r2SCANh run on Ag₂GeHgSe₃Te (P1) finished: cell volume V (Z = 1) = 222.0 Å³
vdW-DF3-opt1 run on Au₂LiO₄P (I4̄) finished: cell volume V = 197.4 Å³, number of atoms in the cell = 16, volume per atom = 12.34 Å³
r2SCAN meta-GGA run on gadolinium zirconium oxide Gd₂ZrO₅ (Cmcm) finished: cell volume V = 517.4 Å³, number of atoms in the cell = 32, volume per atom = 16.17 Å³
rev-vdW-DF2 run on Hf2ZrSe4Te2 (C2/m) finished: cell volume V = 492.5 Å³, number of formula units Z = 2, volume per atom = 27.36 Å³
r2SCAN meta-GGA run on scandium gallium nitride ScGa₄N₅ (I4/m) finished: cell volume V = 196.8 Å³, number of formula units Z = 2
HSEsol run on MnP-type GeNi finished: cell volume V (Z = 4) = 102.3 Å³, volume per atom = 12.79 Å³
r2SCAN+D3(BJ)-ATM run on BiLa₄Mg₄O₂Sb₃ (Amm2) finished: cell volume V = 655.2 Å³, number of formula units Z = 2, volume per atom = 23.40 Å³
r2SCAN meta-GGA run on lanthanum bismuth gallium oxide LaBiGa₂O₆ (Cmc2₁) finished: cell volume V = 508.8 Å³, number of formula units Z = 4, volume per atom = 12.72 Å³
MACE-MPA-0 (machine-learned potential) run on GeLuO₇ScSi (P1) finished: cell volume V = 140.2 Å³, number of atoms in the cell = 11, volume per atom = 12.74 Å³
HSE06 hybrid DFT run on GaO₇SbSr₃ (I4mm) finished: cell volume V = 325.2 Å³, number of formula units Z = 2
MACE-MPA-0 (machine-learned potential) run on Mg₅Sc₃ intermetallic (I4/mmm) finished: cell volume V = 366.5 Å³, number of formula units Z = 2
revTPSS run on tin germanide SnGe₃ (R3m) finished: cell volume V (hexagonal axes, 12 atoms) = 294.0 Å³